Simulation summary

Formula; Space group; Functional; Result
Mn5Sc2; P1; r²SCAN; "theoretical density 5.14 g/cm3; energy relative to the most stable decomposition products 17 meV/atom; atomization energy per atom 3.56 eV per atom; total DOS at the Fermi energy 0.84 per eV per atom"
CrMn3O8; P6_3mc; r2SCAN+U shifted to the HSE06 gap; "calculated optical absorption onset relative to Eg 0.09 eV; photon energy hν at the 10 per micron onset of direct absorption 2.13 eV; coefficient of direct absorption for 589 nm light 6.2 per μm; photovoltaic efficiency limit of a 0.5 μm film from direct optical transitions 19.3 %"